{"compound": "La3CuSnSe7", "space_group": "P63", "method": "Boltzmann equation in r2SCAN+rVV10", "coherence fraction κ_C/(κ_P + κ_C) at room temperature from r2SCAN BTE calculations [%]": 13.37, "κ_L,max/κ_L,min at room temperature (r2SCAN, BTE)": 1.14, "smallest eigenvalue of the κ_L tensor at room temperature (r2SCAN-BTE) [W/(m K)]": 1.18, "⟨Γ/ω⟩ (phonon BTE, r2SCAN, 300 K) [%]": 1.86, "directionally averaged lattice thermal conductivity κ_L at room temperature from the r2SCAN phonon BTE [W/(m K)]": 1.23}